formula, symmetry, method, result, experiment
NiPtF6, R-3, r²SCAN+U, energy above the hull (EAH) 0.0 meV/atom; ρ_calc 6.38 g/cm3; formation energy per atom including spin-orbit coupling -1.875 eV atom⁻¹, "density = 6.35 g/cm³ (LiSbF6 type, powder)"
Cs3LiIrO4 (cesium lithium iridium oxide), "C2/c, monoclinic", DFT (r2SCAN), energy above the hull (EAH) 0.0 meV/atom; cohesive energy (E_coh) 3.93 eV atom⁻¹; ρ_calc 5.94 g/cm3; formation energy per atom including spin-orbit coupling -1.479 eV atom⁻¹, -